Simulation summary

- B<sub>6</sub>Ba<sub>2</sub>CoO<sub>12</sub> [No. 148]: HSE06 hybrid DFT electronic permittivity 2.87, refractive index 1.69, birefringence 0.113, reflectance below the gap 0.066, electronic polarisability 22.1 Å³ per formula unit
- manganese niobium oxide MnNb<sub>2</sub>O<sub>6</sub> [No. 60]: r2SCAN+U and HSE06 electronic permittivity 4.83, ionic permittivity 17.8, refractive index 2.20, birefringence 0.109, reflectance below the gap 0.140, electronic polarisability 14.2 Å³ per formula unit
- NaYNiWO6 [P21]: HSE06 hybrid DFT electronic permittivity 4.28, refractive index 2.07, birefringence 0.059, reflectance below the gap 0.121, electronic polarisability 14.1 Å³ per formula unit
- titanium sulfide TiS<sub>2</sub> [No. 194]: r2SCAN and r2SCAN+rVV10 (remark: has imaginary modes) electronic permittivity 14.3, refractive index 3.78, birefringence 1.848, reflectance below the gap 0.338, electronic polarisability 12.4 Å³ per formula unit, highest polar longitudinal frequency 396 cm-1; vs lab value: TiS2 (P-3m1): electronic permittivity = 13.7 (in the basal plane, infrared reflectivity), refractive index = 3.7
- A-site-ordered perovskite CaCu<sub>3</sub>Mn<sub>4</sub>O<sub>12</sub>: HSE06 hybrid DFT electronic permittivity 7.93, refractive index 2.82, birefringence 0.000, reflectance below the gap 0.227, electronic polarisability 31.1 Å³ per formula unit
- gallium vanadium oxide Ga<sub>2</sub>V<sub>3</sub>O<sub>8</sub> [No. 15]: r2SCAN+U and HSE06 electronic permittivity 4.60, ionic permittivity 10.0, refractive index 2.14, birefringence 0.167, reflectance below the gap 0.132, electronic polarisability 18.2 Å³ per formula unit
- Ba2MnTiO6 [R-3m]: r2SCAN+U and HSE06 electronic permittivity 5.31, ionic permittivity 27.7, refractive index 2.30, birefringence 0.147, reflectance below the gap 0.156, electronic polarisability 18.4 Å³ per formula unit
- cubic HfO<sub>2</sub> [No. 225]: HSE06 hybrid DFT electronic permittivity 4.58, refractive index 2.14, birefringence 0.000, reflectance below the gap 0.132, electronic polarisability 4.20 Å³ per formula unit; vs lab value: HfO2 (phase not stated): electronic permittivity = 4 (refractive index squared), refractive index = 2.08 (at 480 nm)
- calcium nickel titanium oxide Ca<sub>2</sub>NiTiO<sub>6</sub> [No. 148]: HSE06 hybrid DFT electronic permittivity 7.26, refractive index 2.69, birefringence 0.018, reflectance below the gap 0.210, electronic polarisability 17.0 Å³ per formula unit
- bismuth copper oxide BiCuO<sub>2</sub> [No. 11]: r2SCAN and r2SCAN+rVV10 electronic permittivity 6.65, ionic permittivity 18.7, refractive index 2.58, birefringence 0.291, reflectance below the gap 0.195, electronic polarisability 9.80 Å³ per formula unit
- NiS6F2 [C2/m]: r2SCAN and r2SCAN+rVV10 electronic permittivity 5.37, ionic permittivity 0.95, refractive index 2.32, birefringence 0.741, reflectance below the gap 0.158, electronic polarisability 23.7 Å³ per formula unit
- magnesium tin vanadium fluoride MgSnVF<sub>6</sub> [No. 163]: HSE06 hybrid DFT electronic permittivity 2.56, refractive index 1.60, birefringence 0.013, reflectance below the gap 0.053, electronic polarisability 10.3 Å³ per formula unit